orthorhombic VI2Br (space group Amm2, No. 38); r²SCAN+U+rVV10; distance to the convex hull: 46 meV per atom; mass density: 4.71 g/cm3; formation energy E_f calculated with spin–orbit coupling (SOC): -0.689 eV per atom
monoclinic Na2CoGeO4 (space group Pc, No. 7); r²SCAN+U; distance to the convex hull: 0.0 meV per atom; mass density: 3.75 g/cm3